DFT-r2SCAN predicts that BaRh6Ge4 (P-6m2) has a lattice constant a of 7.247 Å and a lattice constant c of 3.897 Å.